{"compound": "NaTbGeO4", "space_group": "Pnma", "method": "r²SCAN", "sodium electric field gradient (Vzz) [×10²¹ V/m²]": 1.24, "EFG asymmetry parameter η at the Na site": 0.31, "magnitude of the Na quadrupole coupling constant [MHz]": 3.11, "highest ν_NQR(Na) [MHz]": 1.58, "germanium electric field gradient (Vzz) [×10²¹ V/m²]": 6.14, "EFG asymmetry parameter η at the Ge site": 0.98}
{"compound": "Al2TiBr8", "space_group": "C2/c", "method": "r2SCAN+U+rVV10", "aluminum electric field gradient (Vzz) [×10²¹ V/m²]": -1.41, "EFG asymmetry parameter η at the Al site": 0.29, "magnitude of the Al quadrupole coupling constant [MHz]": 5.00, "highest ν_NQR(Al) [MHz]": 1.48, "titanium electric field gradient (Vzz) [×10²¹ V/m²]": 4.46, "EFG asymmetry parameter η at the Ti site": 0.47}
{"compound": "strontium rhodium silicide (SrRh6Si4)", "space_group": "P-6m2", "method": "r²SCAN", "strontium electric field gradient (Vzz) [×10²¹ V/m²]": -2.66, "EFG asymmetry parameter η at the Sr site": 0.00, "magnitude of the Sr quadrupole coupling constant [MHz]": 19.6, "highest ν_NQR(Sr) [MHz]": 3.27}
{"compound": "CsGeON", "space_group": "Pca21", "method": "r²SCAN", "nitrogen electric field gradient (Vzz) [×10²¹ V/m²]": -7.49, "EFG asymmetry parameter η at the N site": 0.09, "magnitude of the N quadrupole coupling constant [MHz]": 3.70, "highest ν_NQR(N) [MHz]": 2.86}
{"compound": "La2HTe2F", "space_group": "P-6m2", "method": "r²SCAN", "hydrogen electric field gradient (Vzz) [×10²¹ V/m²]": -0.30, "EFG asymmetry parameter η at the H site": 0.00, "magnitude of the H quadrupole coupling constant [MHz]": 0.021, "highest ν_NQR(H) [MHz]": 0.015, "tellurium electric field gradient (Vzz) [×10²¹ V/m²]": 7.97, "EFG asymmetry parameter η at the Te site": 0.00}
{"compound": "RbSbO2", "space_group": "C2/c", "method": "r²SCAN", "rubidium electric field gradient (Vzz) [×10²¹ V/m²]": -5.57, "EFG asymmetry parameter η at the Rb site": 0.36, "magnitude of the Rb quadrupole coupling constant [MHz]": 18.0, "highest ν_NQR(Rb) [MHz]": 9.18, "antimony electric field gradient (Vzz) [×10²¹ V/m²]": -38.2, "EFG asymmetry parameter η at the Sb site": 0.58}
{"compound": "yttrium iron silicide (YFeSi)", "space_group": "Pnma", "method": "r²SCAN", "yttrium electric field gradient (Vzz) [×10²¹ V/m²]": 1.42, "EFG asymmetry parameter η at the Y site": 0.65, "iron electric field gradient (Vzz) [×10²¹ V/m²]": -3.41, "EFG asymmetry parameter η at the Fe site": 0.62, "silicon electric field gradient (Vzz) [×10²¹ V/m²]": 1.59, "EFG asymmetry parameter η at the Si site": 0.01}
{"compound": "Ba2Pd6CuSb", "space_group": "C2/m", "method": "r²SCAN", "barium electric field gradient (Vzz) [×10²¹ V/m²]": 1.79, "EFG asymmetry parameter η at the Ba site": 0.33, "magnitude of the Ba quadrupole coupling constant [MHz]": 10.2, "highest ν_NQR(Ba) [MHz]": 5.19, "copper electric field gradient (Vzz) [×10²¹ V/m²]": -5.65, "EFG asymmetry parameter η at the Cu site": 0.29}
{"compound": "intermetallic AgAu6", "space_group": "P4/mmm", "method": "r²SCAN", "silver electric field gradient (Vzz) [×10²¹ V/m²]": -0.64, "EFG asymmetry parameter η at the Ag site": 0.00}
{"compound": "Mn2TaSe4", "space_group": "P-1", "method": "r²SCAN", "tantalum electric field gradient (Vzz) [×10²¹ V/m²]": 7.23, "EFG asymmetry parameter η at the Ta site": 0.13, "magnitude of the Ta quadrupole coupling constant [MHz]": 554, "highest ν_NQR(Ta) [MHz]": 118}
{"compound": "intermetallic Sc4ZrCo", "space_group": "P4/mmm", "method": "r²SCAN", "zirconium electric field gradient (Vzz) [×10²¹ V/m²]": 1.84, "EFG asymmetry parameter η at the Zr site": 0.00, "magnitude of the Zr quadrupole coupling constant [MHz]": 7.85, "highest ν_NQR(Zr) [MHz]": 2.35, "cobalt electric field gradient (Vzz) [×10²¹ V/m²]": 0.96, "EFG asymmetry parameter η at the Co site": 0.00}
{"compound": "Zn2Si2AsP3", "space_group": "C2", "method": "r²SCAN", "zinc electric field gradient (Vzz) [×10²¹ V/m²]": 1.64, "EFG asymmetry parameter η at the Zn site": 0.18, "magnitude of the Zn quadrupole coupling constant [MHz]": 4.83, "highest ν_NQR(Zn) [MHz]": 1.44, "silicon electric field gradient (Vzz) [×10²¹ V/m²]": -0.175, "EFG asymmetry parameter η at the Si site": 0.99}